First-principles data

[HSE06 hybrid DFT] β-Ga2O3 [C2/m], C on O's site next to In on Ga's site (remark: shallow levels aren't counted): most negative stable charge state = -2 e
[HSE06 hybrid DFT] cubic scandium oxide [Ia-3], pair made of Si on the Sc site and the Sc vacancy (Si_Sc–V_Sc) (remark: shallow levels aren't counted): most negative stable charge state = -4 e